Computed values

Within r2SCAN0+SOC, Ga2AlB2P5 [R3m] (lattice fixed to that of Ga2AlB2As5) is found to have a calculated lowest direct bandgap of 2.259 eV.
potassium metazirconate (K2ZrO3) [Pnma] was studied in r²SCAN, where its modulus of rigidity equals 25 GPa and its E equals 65 GPa.